Calculated properties

Calculations on N on O's site in LiNb3O8 (Cmcm) (site 4c at 0 0.79 0.25) with r2SCAN with HSE06 band edges yield an ε(+/0) − E_v of 1.08 eV, an E_c − ε(+/0) of 3.07 eV, an ε(0/-) − E_v of 1.56 eV and an E_c − ε(0/-) of 2.59 eV.

With HSE06+BSE, we obtain for STO (R3c) an exciton binding energy (lowest direct state) of 0.470 eV and a real part of the complex refractive index at 589 nm with excitonic effects of 2.491. As measured, SrTiO3 (phase not stated) has a refractive index of 2.38 (4.2 to 300 K).

With DFT-HSE06, we obtain for BiAlO3 (P4mm) a calculated minimum direct energy gap of 3.55 eV, a calculated fundamental gap including spin–orbit effects of 2.61 eV and a calculated minimum vertical band gap in the presence of SOC of 3.14 eV.

With r2SCAN+rVV10, we obtain for La3RuBi (P6_3/mmc) a PDOS(E_F) of lanthanum 5d orbitals per eV per atom of La of 1.00, a PDOS(E_F) of lanthanum 4f orbitals per eV per atom of La of 0.11, a PDOS(E_F) of ruthenium 4d orbitals per eV per atom of Ru of 0.15, a PDOS(E_F) of bismuth 6s orbitals per eV per atom of Bi of 0.042 and a PDOS(E_F) of bismuth 6p orbitals per eV per atom of Bi of 0.23.